Computed values

With r2SCAN, we obtain for the (111) surface of HfRu2Si [Fm-3m] (a half layer of Hf termination above Ru) a WF of 3.17 eV. With HISS, we obtain for the (11-20) surface of AgNi2Co3 [P-6m2] (thickness t = 5.1 Å) (remark: doubtful: the cells may be in different spin or electronic states, so their differences needn't come from the stated change) a WF of 4.24 eV. Calculations on the (11-20) surface of Zn2MgSr [R-3m] (thickness t = 9.2 Å) with LDA yield a WF of 3.58 eV. Calculations on the (10-11) surface of In4MnMgSe8 [R3m] (a half layer of In termination above In and 4 Se) with r2SCAN+rVV10 yield a WF of 4.96 eV. Calculations on the (001) surface of Al7AuSr2 [P4mm] (Sr termination above Al) with r2SCAN yield a WF of 2.10 eV. With r2SCAN+rVV10, we obtain for the (010) surface of La6As5Se [C2/m] (La2AsSe termination above La2As2) a WF of 2.78 eV. With r2SCAN, we obtain for the (010) surface of Cu2GeSeS2 [Imm2] a WF of 4.64 eV. Calculations on the (110) surface of PtCo5S8 [F-43m] (a half layer of S termination above a half layer of Co, a half layer of S and Co3PtS4) with r2SCAN yield a WF of 5.52 eV. With r2SCAN+rVV10, we obtain for the (104) surface of KAg2Te2 [I4/mmm] a WF of 4.63 eV. Calculations on the (110) surface of InRh2Fe [Fm-3m] (thickness t = 8.7 Å) with rMS-RPBEl yield a WF of 4.36 eV. With r2SCAN, we obtain for the (110) surface of Al8Mn4Gd [I4/mmm] (a half layer of Mn termination above 2 Al) a WF of 4.10 eV. With r2SCAN, we obtain for the (11-20) surface of Pd5Ba6 [R-3] a WF of 2.25 eV.